Li2NpS3 [C2/m] / r2SCAN / DOS effective mass m_d* of the conduction band 22 m_0 / effective density of states for electrons at T = 300 K 2.5e+21 per cm³ / gap to the next-higher conduction band in the same spin channel 0.02 eV / hole effective mass 12 m_0 / m_dh* 9.1 m_0 / valence-band effective DOS at 300 K 6.9e+20 per cm³
Sr2TeSe [P4/mmm] / r²SCAN+rVV10 / DOS effective mass m_d* of the conduction band 0.58 m_0 / effective density of states for electrons at T = 300 K 1.1e+19 per cm³ / energy offset of the second conduction band from the first 0.00 eV / hole effective mass 0.70 m_0 / m_dh* 1.2 m_0 / valence-band effective DOS at 300 K 3.5e+19 per cm³
3R-NbS2 [R3m] / r²SCAN+rVV10 / DOS effective mass m_d* of the conduction band 3.9 m_0 / effective density of states for electrons at T = 300 K 1.9e+20 per cm³ / gap to the next-higher conduction band in the same spin channel 0.10 eV / hole effective mass 2.5 m_0 / m_dh* 2.5 m_0 / valence-band effective DOS at 300 K 9.7e+19 per cm³
Ag2PdCl6 [Pnnm] / r2SCAN / DOS effective mass m_d* of the conduction band 8.2 m_0 / effective density of states for electrons at T = 300 K 5.9e+20 per cm³ / energy offset of the second conduction band from the first 0.00 eV / hole effective mass 2.7 m_0 / m_dh* 7.9 m_0 / valence-band effective DOS at 300 K 5.6e+20 per cm³
RbEuBi [P4/nmm] / r²SCAN+rVV10 / DOS effective mass m_d* of the conduction band 0.19 m_0 / effective density of states for electrons at T = 300 K 2.1e+18 per cm³ / gap to the next-higher conduction band in the same spin channel 0.00 eV / separation between E_c↑ and E_c↓ 0.08 eV / hole effective mass 47 m_0 / m_dh* 39 m_0
KErCl4 [C2/c] / r²SCAN+rVV10 / DOS effective mass m_d* of the conduction band 6.0 m_0 / effective density of states for electrons at T = 300 K 3.7e+20 per cm³ / energy offset of the second conduction band from the first 0.00 eV / hole effective mass 3.2 m_0 / m_dh* 12 m_0 / valence-band effective DOS at 300 K 9.9e+20 per cm³
HgAsBr [P21/m] / r²SCAN+rVV10 / DOS effective mass m_d* of the conduction band 0.51 m_0 / effective density of states for electrons at T = 300 K 9.1e+18 per cm³ / energy offset of the second conduction band from the first 0.60 eV / hole effective mass 0.66 m_0 / m_dh* 0.90 m_0 / valence-band effective DOS at 300 K 2.1e+19 per cm³
MgZnV4O10 [Amm2] / r²SCAN+U / DOS effective mass m_d* of the conduction band 12 m_0 / effective density of states for electrons at T = 300 K 1.1e+21 per cm³ / gap to the next-higher conduction band in the same spin channel 0.04 eV / hole effective mass 6.4 m_0 / m_dh* 12 m_0 / valence-band effective DOS at 300 K 9.9e+20 per cm³
Y6RuBr10 [P-1] / r²SCAN+rVV10 / DOS effective mass m_d* of the conduction band 7.8 m_0 / effective density of states for electrons at T = 300 K 5.5e+20 per cm³ / gap to the next-higher conduction band in the same spin channel 0.00 eV / hole effective mass 8.0 m_0 / m_dh* 6.4 m_0 / valence-band effective DOS at 300 K 4e+20 per cm³
LiMnPaS4 [Imma] / r2SCAN / DOS effective mass m_d* of the conduction band 7.5 m_0 / effective density of states for electrons at T = 300 K 5.2e+20 per cm³ / gap to the next-higher conduction band in the same spin channel 0.00 eV / hole effective mass 1.6 m_0 / m_dh* 2.5 m_0 / valence-band effective DOS at 300 K 1e+20 per cm³
CsLiZnS2 [I-4m2] / r2SCAN / DOS effective mass m_d* of the conduction band 0.30 m_0 / effective density of states for electrons at T = 300 K 4.1e+18 per cm³ / energy offset of the second conduction band from the first 0.83 eV / hole effective mass 2.0 m_0 / m_dh* 3.6 m_0 / valence-band effective DOS at 300 K 1.7e+20 per cm³
Ba3Si6O9N4 [P3] / r2SCAN / DOS effective mass m_d* of the conduction band 0.45 m_0 / effective density of states for electrons at T = 300 K 7.5e+18 per cm³ / energy offset of the second conduction band from the first 0.93 eV / hole effective mass 6.5 m_0 / m_dh* 11 m_0 / valence-band effective DOS at 300 K 8.8e+20 per cm³
BaAs2 [P21/c] / r²SCAN+rVV10 / DOS effective mass m_d* of the conduction band 0.49 m_0 / effective density of states for electrons at T = 300 K 8.5e+18 per cm³ / energy offset of the second conduction band from the first 0.27 eV / hole effective mass 0.97 m_0 / m_dh* 1.5 m_0 / valence-band effective DOS at 300 K 4.6e+19 per cm³
C17H17NO [P21] / r²SCAN+rVV10 / DOS effective mass m_d* of the conduction band 5.9 m_0 / effective density of states for electrons at T = 300 K 3.6e+20 per cm³ / energy offset of the second conduction band from the first 0.02 eV / hole effective mass 8.9 m_0 / m_dh* 9.2 m_0 / valence-band effective DOS at 300 K 7e+20 per cm³
Tl3PbBr5 [P212121] / r²SCAN+rVV10 / DOS effective mass m_d* of the conduction band 1.8 m_0 / effective density of states for electrons at T = 300 K 6.3e+19 per cm³ / energy offset of the second conduction band from the first 0.00 eV / hole effective mass 2.1 m_0 / m_dh* 4.9 m_0 / valence-band effective DOS at 300 K 2.7e+20 per cm³
NaPaGeO5 [C2/c] / r2SCAN / DOS effective mass m_d* of the conduction band 29 m_0 / effective density of states for electrons at T = 300 K 3.8e+21 per cm³ / energy offset of the second conduction band from the first 0.00 eV / hole effective mass 2.3 m_0 / m_dh* 3.5 m_0 / valence-band effective DOS at 300 K 1.6e+20 per cm³
C6H8O4Zn [P2/c] / r²SCAN+rVV10 / DOS effective mass m_d* of the conduction band 3.8 m_0 / effective density of states for electrons at T = 300 K 1.9e+20 per cm³ / energy offset of the second conduction band from the first 0.00 eV / hole effective mass 5.9 m_0 / m_dh* 4.7 m_0 / valence-band effective DOS at 300 K 2.6e+20 per cm³
Ba4PdTi2O10 [Cmce] / r2SCAN / DOS effective mass m_d* of the conduction band 4.3 m_0 / effective density of states for electrons at T = 300 K 2.2e+20 per cm³ / energy offset of the second conduction band from the first 0.00 eV / hole effective mass 3.2 m_0 / m_dh* 3.9 m_0 / valence-band effective DOS at 300 K 2e+20 per cm³
BaSn2F6 [C2/c] / r2SCAN / DOS effective mass m_d* of the conduction band 2.1 m_0 / effective density of states for electrons at T = 300 K 7.6e+19 per cm³ / energy offset of the second conduction band from the first 0.39 eV / hole effective mass 1.8 m_0 / m_dh* 1.7 m_0 / valence-band effective DOS at 300 K 5.7e+19 per cm³
BaCe2CuS5 [I4/mcm] / r2SCAN / DOS effective mass m_d* of the conduction band 11 m_0 / effective density of states for electrons at T = 300 K 9e+20 per cm³ / gap to the next-higher conduction band in the same spin channel 0.00 eV / separation between E_c↑ and E_c↓ 0.65 eV / hole effective mass 35 m_0 / m_dh* 18 m_0
C10H8I2N2O2Pb [C2/c] / r²SCAN+rVV10 / DOS effective mass m_d* of the conduction band 7.9 m_0 / effective density of states for electrons at T = 300 K 5.6e+20 per cm³ / energy offset of the second conduction band from the first 0.00 eV / hole effective mass 11 m_0 / m_dh* 15 m_0 / valence-band effective DOS at 300 K 1.4e+21 per cm³
europium(II) tetraborate (EuB4O7) [Pmn21] / r2SCAN / DOS effective mass m_d* of the conduction band 0.97 m_0 / effective density of states for electrons at T = 300 K 2.4e+19 per cm³ / gap to the next-higher conduction band in the same spin channel 0.34 eV / separation between E_c↑ and E_c↓ 0.87 eV / E(VB) − E(VB−1) in the spin channel of the valence-band maximum 0.00 eV
AgScSeS [Cm] / r2SCAN / DOS effective mass m_d* of the conduction band 0.72 m_0 / effective density of states for electrons at T = 300 K 1.5e+19 per cm³ / energy offset of the second conduction band from the first 1.47 eV / hole effective mass 0.37 m_0 / m_dh* 0.46 m_0 / valence-band effective DOS at 300 K 7.9e+18 per cm³
RbInAs [C2/m] / r²SCAN+rVV10 / DOS effective mass m_d* of the conduction band 0.54 m_0 / effective density of states for electrons at T = 300 K 9.9e+18 per cm³ / energy offset of the second conduction band from the first 0.92 eV / hole effective mass 0.94 m_0 / m_dh* 1.7 m_0 / valence-band effective DOS at 300 K 5.7e+19 per cm³
lithium zinc orthogermanate (Li2ZnGeO4) [Pmn21] / r2SCAN / DOS effective mass m_d* of the conduction band 0.40 m_0 / effective density of states for electrons at T = 300 K 6.3e+18 per cm³ / energy offset of the second conduction band from the first 2.92 eV / hole effective mass 4.6 m_0 / m_dh* 7.1 m_0 / valence-band effective DOS at 300 K 4.7e+20 per cm³
NiPd3S4 [P42/m] / r2SCAN / DOS effective mass m_d* of the conduction band 0.62 m_0 / effective density of states for electrons at T = 300 K 1.2e+19 per cm³ / energy offset of the second conduction band from the first 1.76 eV / hole effective mass 1.3 m_0 / m_dh* 1.9 m_0 / valence-band effective DOS at 300 K 6.4e+19 per cm³
Cu2ZnB2O6 [P21/c] / r2SCAN / DOS effective mass m_d* of the conduction band 18 m_0 / effective density of states for electrons at T = 300 K 1.9e+21 per cm³ / gap to the next-higher conduction band in the same spin channel 0.00 eV / hole effective mass 5.6 m_0 / m_dh* 9.0 m_0 / valence-band effective DOS at 300 K 6.8e+20 per cm³
AcMo(BO3)2 [R-3] / r²SCAN+U / DOS effective mass m_d* of the conduction band 2.6 m_0 / effective density of states for electrons at T = 300 K 1.1e+20 per cm³ / gap to the next-higher conduction band in the same spin channel 0.81 eV / separation between E_c↑ and E_c↓ 0.17 eV / hole effective mass 2.6 m_0 / m_dh* 3.9 m_0
Cs6SrCl8 [R-3] / r²SCAN+rVV10 / DOS effective mass m_d* of the conduction band 0.49 m_0 / effective density of states for electrons at T = 300 K 8.5e+18 per cm³ / energy offset of the second conduction band from the first 0.86 eV / hole effective mass 13 m_0 / m_dh* 14 m_0 / valence-band effective DOS at 300 K 1.3e+21 per cm³
Na2SrCoV2O8 [P21/c] / r²SCAN+U / DOS effective mass m_d* of the conduction band 2.3 m_0 / effective density of states for electrons at T = 300 K 8.7e+19 per cm³ / gap to the next-higher conduction band in the same spin channel 0.03 eV / separation between E_c↑ and E_c↓ 0.36 eV / hole effective mass 12 m_0 / m_dh* 9.6 m_0
PbCo2(AsO4)2 [R-3] / r²SCAN+U / DOS effective mass m_d* of the conduction band 0.65 m_0 / effective density of states for electrons at T = 300 K 1.3e+19 per cm³ / gap to the next-higher conduction band in the same spin channel 0.15 eV / hole effective mass 13 m_0 / m_dh* 14 m_0 / valence-band effective DOS at 300 K 1.3e+21 per cm³
C12H14Cl2N2Zn [C2/c] / r²SCAN+rVV10 / DOS effective mass m_d* of the conduction band 3.8 m_0 / effective density of states for electrons at T = 300 K 1.9e+20 per cm³ / energy offset of the second conduction band from the first 0.00 eV / hole effective mass 4.5 m_0 / m_dh* 6.7 m_0 / valence-band effective DOS at 300 K 4.4e+20 per cm³